Simulation summary

* Ge1 Na2 Se4 Th1 [P2/m]: HSE06 hybrid DFT calculated VBM–CBM gap 1.86 eV
* Ca3Pm2UN6 [C2/m]: HSE06 hybrid DFT (remark: 4f levels left out) calculated VBM–CBM gap 2.47 eV
* N5 Pm4 Sm1 [I4]: HSE06 hybrid DFT (remark: 4f levels left out) calculated VBM–CBM gap 0.65 eV
* Mn7 Pd1 [Fm-3m], biaxially strained by -3% in the (001) plane: MVS (remark: doubtful) calculated VBM–CBM gap 0.00 eV
* C6H15NO4 [C2]: HSE06 hybrid DFT calculated VBM–CBM gap 6.39 eV
* Na3 Pa2 Te6 Th1 [P-1]: HSE06 hybrid DFT calculated VBM–CBM gap 0.00 eV
* Ge2 Ta1 Ti2 [P4/mbm], (100) facet, 10.2 Å thick film: HSE06 hybrid DFT calculated VBM–CBM gap 0.00 eV
* Ca1 Cl4 K2 [C2/m], biaxially strained by +1% in the (010) plane: r2SCAN meta-GGA calculated VBM–CBM gap 5.79 eV
* hexagonal Mg3BN3: r2SCAN meta-GGA calculated VBM–CBM gap 1.82 eV
* Ge2Si [I-4m2], +1.5% shear strain between [001] and [110]: GLLB-SC calculated VBM–CBM gap 0.78 eV
* Cd2 Cl1 Sb1 [I-42d]: HSE06 hybrid DFT calculated VBM–CBM gap 1.05 eV
* Ge2Te3 [R-3m]: r²SCAN+rVV10 calculated VBM–CBM gap 0.00 eV
* Bi16 Gd15 O48 Sc1 [R3]: HSE06 hybrid DFT calculated VBM–CBM gap 3.85 eV
* Be1 S1 Te3 Zn3 [Cm]: HSE06 hybrid DFT calculated VBM–CBM gap 2.49 eV
* Gd3 Mg2 N1 O11 Si3 [F222]: HSE06 hybrid DFT calculated VBM–CBM gap 2.26 eV
* LaY3(BO3)4 [R32]: HSE06 hybrid DFT calculated VBM–CBM gap 6.45 eV
* Bi2Mo3O12 [P21/c]: HSEsol calculated VBM–CBM gap 3.71 eV [measured: band gap 2.88 eV]
* Li2Th2Zn15 [R-3m]: r2SCAN meta-GGA calculated VBM–CBM gap 0.00 eV
* C22H24N2O6S [P1]: HSE06 hybrid DFT calculated VBM–CBM gap 3.32 eV
* Ag1 Bi2 S3 Te1 [R-3m]: HSE06 hybrid DFT calculated VBM–CBM gap 0.00 eV
* S2 Sc6 Se3 Zn1 [C2/m]: HSE06 hybrid DFT calculated VBM–CBM gap 0.00 eV
* As2 Be1 Ge1 [I-42d]: G0W0 with spin-orbit coupling calculated VBM–CBM gap 1.43 eV
* In1 Te4 Y5 [I4/m]: HSE06 hybrid DFT calculated VBM–CBM gap 0.00 eV
* Zn5S3Se2 [R3m]: r²SCANh calculated VBM–CBM gap 2.64 eV
* C6H10INO2 [P-1]: M06-SX calculated VBM–CBM gap 5.46 eV
* Ir1 Li4 O6 Rh1 [C2]: r2SCAN meta-GGA calculated VBM–CBM gap 0.06 eV
* Ag1 In1 Se1 Te1 [I2_12_12_1]: GW (G₀W₀@HSE06) calculated VBM–CBM gap 1.11 eV
* Co1 Fe1 Pb1 Ta1 [F-43m]: DFT-LDA calculated VBM–CBM gap 0.00 eV
* RbH3Cu2S2O10 [C2/m], on the lattice of KH3Cu2S2O10: HSE06 hybrid DFT calculated VBM–CBM gap 3.91 eV
* HgZnTe2 [I-42d]: an optimally tuned hybrid with spin-orbit coupling calculated VBM–CBM gap 0.92 eV
* Au1 In3 Sr2 [Cm]: HSE06 hybrid DFT calculated VBM–CBM gap 0.00 eV
* Al4 Ni1 Rh1 [I422]: HSE12s calculated VBM–CBM gap 0.00 eV